Simulation summary

According to r2SCAN, cubic LiPmPtSn (F4̄3m) (remark: 4f levels left out) has a convex hull distance ΔE_hull of 0.0 meV atom⁻¹, a ρ_calc of 9.80 g/cm3 and a spin-orbit-corrected formation energy per atom of -0.945 eV/atom.
At the r2SCAN+rVV10 level, orthorhombic Ba₂CdS₃ (Pnma) shows a convex hull distance ΔE_hull of 0.0 meV atom⁻¹, an E_coh of 4.44 eV/atom and a ρ_calc of 4.80 g/cm3.
According to r2SCAN+rVV10, Cs3NaNp2S6 (C2/m) has a convex hull distance ΔE_hull of 0.0 meV atom⁻¹, an E_coh of 4.39 eV/atom, a ρ_calc of 5.12 g/cm3 and a spin-orbit-corrected formation energy per atom of -1.722 eV/atom.
At the r2SCAN+rVV10 level, triclinic C₂₂H₂₂Cl₂S₂ (P1̄) shows a convex hull distance ΔE_hull of 108 meV atom⁻¹, an E_coh of 4.87 eV/atom and a ρ_calc of 1.53 g/cm3.
According to r2SCAN+rVV10, trigonal RbKNbBr₆ (P3̄1c) has a convex hull distance ΔE_hull of 79 meV atom⁻¹, an E_coh of 3.37 eV/atom and a ρ_calc of 3.45 g/cm3.
According to r2SCAN, mottramite (lead copper vanadate hydroxide) has a convex hull distance ΔE_hull of 0.0 meV atom⁻¹, an E_coh of 4.81 eV/atom, a ρ_calc of 6.22 g/cm3 and a spin-orbit-corrected formation energy per atom of -1.667 eV/atom. Experiment gives it a density of 5.9 g/cm³ (mottramite).
At the r2SCAN+rVV10 level, triclinic C₁₁H₈Cl₂CuN₂O (P1̄) shows a convex hull distance ΔE_hull of 278 meV atom⁻¹, an E_coh of 5.05 eV/atom and a ρ_calc of 1.93 g/cm3.
According to r2SCAN+rVV10, monoclinic CsNaAgBr₃ (P2₁/m) has a convex hull distance ΔE_hull of 35 meV atom⁻¹, an E_coh of 2.99 eV/atom and a ρ_calc of 4.26 g/cm3.
At the r2SCAN+rVV10 level, monoclinic Cs₂Bi₈Se₁₃ (P2₁/m) shows a convex hull distance ΔE_hull of 2 meV atom⁻¹, an E_coh of 3.11 eV/atom, a ρ_calc of 6.87 g/cm3 and a spin-orbit-corrected formation energy per atom of -0.538 eV/atom.
According to r2SCAN, LiCuPu2O2Se2 (P-4m2) has a convex hull distance ΔE_hull of 10 meV atom⁻¹, an E_coh of 5.05 eV/atom, a ρ_calc of 8.96 g/cm3 and a spin-orbit-corrected formation energy per atom of -2.201 eV/atom.
At the r2SCAN+rVV10 level, monoclinic C₄H₁₀CaN₂O₁₀ (C2/c) shows a convex hull distance ΔE_hull of 467 meV atom⁻¹, an E_coh of 4.28 eV/atom and a ρ_calc of 1.95 g/cm3.
At the r2SCAN level, hexagonal Rb₂BO₃ (P6₃/mmc) shows a convex hull distance ΔE_hull of 54 meV atom⁻¹, an E_coh of 4.68 eV/atom and a ρ_calc of 3.25 g/cm3.
According to r2SCAN+rVV10, K2SrMgBr6 (P21/c) has a convex hull distance ΔE_hull of 29 meV atom⁻¹, an E_coh of 3.47 eV/atom and a ρ_calc of 3.50 g/cm3.
At the r2SCAN+rVV10 level, triclinic MnPdO₆ (P1) shows a convex hull distance ΔE_hull of 578 meV atom⁻¹, an E_coh of 3.53 eV/atom and a ρ_calc of 4.65 g/cm3.
According to r2SCAN+U, olivine MgMnGeO₄ has a convex hull distance ΔE_hull of 4 meV atom⁻¹ and a ρ_calc of 4.40 g/cm3.
At the r2SCAN+U level, triclinic MgCr₂O₂(PO₄)₂ (P1̄) shows a convex hull distance ΔE_hull of 76 meV atom⁻¹ and a ρ_calc of 3.59 g/cm3.